When the Ag3TeSe2(130) surface (Imm2) is calculated with PBEsol (remark: perhaps lowered by a distortion), the γ_surf is 0.2 J m-2. We ran r2SCAN on the (111) surface of MgAgAs (F-43m) and found that its γ_surf is 0.6 J m-2. When the Co4Ga3Ge(10-11) surface (R3) is calculated with r2SCAN, the γ_surf is 1.6 J m-2. When the CaNiSi2(110) surface (Cmcm) (Ca termination above Si) is calculated with r2SCAN, the γ_surf is 1.1 J m-2. We ran r2SCAN on the Ag2CdSiTe4(101) surface (I-42m) and found that its γ_surf is 0.3 J m-2. We ran r2SCAN on the BaAu2SnSe4(011) surface (C222_1) and found that its γ_surf is 0.2 J m-2. We ran r2SCAN on the CuMnFeO3(10-1) surface (P2_1/m) and found that its γ_surf is 0.7 J m-2. We ran r2SCAN on the NaAlTe2(110) surface (I-42d) and found that its γ_surf is 0.3 J m-2. When the PdH(201) surface (Pbam) is calculated with r2SCAN, the γ_surf is 0.9 J m-2. We ran r2SCAN on the (150) surface of ZnCr2N3 (Immm) and found that its γ_surf is 1.1 J m-2. When the (10-14) surface of Ga7Al7BiAs13 (R3) is calculated with r2SCAN, the γ_surf is 0.9 J m-2. When the Ba3CrSe5(10-11) surface (P6_3/mcm) is calculated with r2SCAN (remark: perhaps lowered by a distortion), the γ_surf is 0.5 J m-2. We ran r2SCAN+U+rVV10 on the Ba2TiOF6(010) surface (Cc) and found that its γ_surf is 0.5 J m-2. We ran r2SCAN on the cubic ScB12(210) surface and found that its γ_surf is 2.8 J m-2. When the SrYMgZr2N5(10-17) surface (R3m) is calculated with r2SCAN (remark: may be polar), the γ_surf is 1.4 J m-2. We ran r2SCAN+rVV10 on the Ba2AlSbTe2(101) surface (Pnma) and found that its γ_surf is 0.5 J m-2.